Computed values

amorphous (Al2O3)0.435(GeO2)0.473(Y2O3)0.092 was studied in r²SCAN with HSE06's shift (remark: a learned potential made the glass), where its calculated E_Tauc equals 4.900 eV and its refractive index n at λ = 633 nm equals 1.738.

Within r²SCAN with HSE06's shift, amorphous (Al2O3)0.258(BaO)0.377(HfO2)0.365 (remark: a learned potential made the glass) is found to have a calculated E_Tauc of 5.53 eV and a refractive index n at λ = 633 nm of 1.809.

Within r²SCAN with HSE06's shift, amorphous (Nb2O5)0.149(PbO)0.184(TeO2)0.667 (remark: a learned potential made the glass) is found to have a calculated E_Tauc of 3.683 eV and a refractive index n at λ = 633 nm of 2.187.

amorphous Ge19Te38Se43 was studied in r²SCAN with HSE06's shift (remark: a learned potential made the glass; this method failed a lab check: Tauc gap, between like materials), where its calculated E_Tauc equals 1.05 eV.

Within r²SCAN with HSE06's shift, amorphous Ge14As26Sb18Se42 (remark: a learned potential made the glass; this method failed a lab check: Tauc gap, between like materials) is found to have a calculated E_Tauc of 0.951 eV.

amorphous Si66Ca34 oxynitride with 52% N was studied in r²SCAN with HSE06's shift (remark: a learned potential made the glass), where its calculated E_Tauc equals 4.860 eV and its refractive index n at λ = 633 nm equals 1.837.

amorphous (Ta2O5)0.333(ZrO2)0.4(TeO2)0.267 was studied in r²SCAN with HSE06's shift (remark: a learned potential made the glass), where its calculated E_Tauc equals 4.383 eV and its refractive index n at λ = 633 nm equals 2.116.

Within r²SCAN with HSE06's shift, amorphous (HfO2)0.683(La2O3)0.242(TiO2)0.075 (remark: a learned potential made the glass) is found to have a calculated E_Tauc of 5.024 eV and a refractive index n at λ = 633 nm of 2.061.

amorphous (TiO2)0.428(HfO2)0.416(Al2O3)0.156 was studied in r²SCAN with HSE06's shift (remark: a learned potential made the glass), where its calculated E_Tauc equals 4.173 eV and its refractive index n at λ = 633 nm equals 2.107.

Within r²SCAN with HSE06's shift, amorphous (SiO2)0.79(CaO)0.21 (remark: a learned potential made the glass) is found to have a calculated E_Tauc of 6.977 eV and a refractive index n at λ = 633 nm of 1.531.

Within r²SCAN with HSE06's shift, amorphous Al44Nb29Hf27 oxide (remark: a learned potential made the glass) is found to have a calculated E_Tauc of 4.534 eV and a refractive index n at λ = 633 nm of 1.994.

amorphous As24Ge13Te63 was studied in r²SCAN with HSE06's shift (remark: a learned potential made the glass; this method failed a lab check: Tauc gap, between like materials), where its calculated E_Tauc equals 0.693 eV.

amorphous Hf0.49Al0.29Zr0.22O1.515N0.226 was studied in r²SCAN with HSE06's shift (remark: a learned potential made the glass), where its calculated E_Tauc equals 4.317 eV and its refractive index n at λ = 633 nm equals 2.137.

Within r²SCAN with HSE06's shift, amorphous Si61K30Mg9 oxide (remark: a learned potential made the glass) is found to have a calculated E_Tauc of 5.92 eV and a refractive index n at λ = 633 nm of 1.487.

amorphous (SiO2)0.65(GeO2)0.24(ZrO2)0.11 was studied in r²SCAN with HSE06's shift (remark: a learned potential made the glass), where its calculated E_Tauc equals 6.084 eV and its refractive index n at λ = 633 nm equals 1.558.

Within r²SCAN with HSE06's shift, amorphous Si0.83Sr0.17O0.318N1.008 (remark: a learned potential made the glass) is found to have a calculated E_Tauc of 4.681 eV and a refractive index n at λ = 633 nm of 1.924.

Within r²SCAN with HSE06's shift, amorphous (Nb2O5)0.342(TiO2)0.658 (remark: a learned potential made the glass) is found to have a calculated E_Tauc of 4.083 eV and a refractive index n at λ = 633 nm of 2.304.

Within r²SCAN with HSE06's shift, amorphous Ge27Se73 (remark: a learned potential made the glass; this method failed a lab check: Tauc gap, between like materials) is found to have a calculated E_Tauc of 1.929 eV.

amorphous (HfO2)0.636(Al2O3)0.156(SiO2)0.208 was studied in r²SCAN with HSE06's shift (remark: a learned potential made the glass), where its calculated E_Tauc equals 5.767 eV and its refractive index n at λ = 633 nm equals 1.890.

Within r²SCAN with HSE06's shift, amorphous Ge5Si5Te90 (remark: a learned potential made the glass; this method failed a lab check: Tauc gap, between like materials) is found to have a calculated E_Tauc of 0.632 eV.

amorphous (La2O3)0.429(HfO2)0.571 was studied in r²SCAN with HSE06's shift (remark: a learned potential made the glass), where its calculated E_Tauc equals 5.227 eV and its refractive index n at λ = 633 nm equals 2.056.

Within r²SCAN with HSE06's shift, amorphous Si87Al13 oxynitride with 18% N (remark: a learned potential made the glass) is found to have a calculated E_Tauc of 5.924 eV and a refractive index n at λ = 633 nm of 1.598.

amorphous Al77B23 oxynitride with 20% N was studied in r²SCAN with HSE06's shift (remark: a learned potential made the glass), where its calculated E_Tauc equals 5.49 eV and its refractive index n at λ = 633 nm equals 1.724.

Within r²SCAN with HSE06's shift, amorphous (Ta2O5)0.835(HfO2)0.165 (remark: a learned potential made the glass) is found to have a calculated E_Tauc of 4.674 eV and a refractive index n at λ = 633 nm of 2.129.